Simulation summary

a-Ta–Al–Hf–O (18.5 at.% Ta, 6.9 at.% Al, 6 at.% Hf and 68.6 at.% O) was studied in r2SCAN with HSE06's shift (remark: a learned potential made the glass), where its computed Tauc gap equals 4.809 eV and its refractive index at 633 nm equals 2.024.

Within r2SCAN with HSE06's shift, a-Si–La–Ti–O (19.1 at.% Si, 12.4 at.% La, 3.9 at.% Ti and 64.6 at.% O) (remark: a learned potential made the glass) is found to have a computed Tauc gap of 4.91 eV and a refractive index at 633 nm of 1.797.

Within r2SCAN with HSE06's shift, amorphous Al42Ba35Si23 oxide (remark: a learned potential made the glass) is found to have a computed Tauc gap of 5.700 eV and a refractive index at 633 nm of 1.680.

Within r2SCAN with HSE06's shift, amorphous B54Si46 oxide (remark: a learned potential made the glass) is found to have a computed Tauc gap of 8.200 eV and a refractive index at 633 nm of 1.443.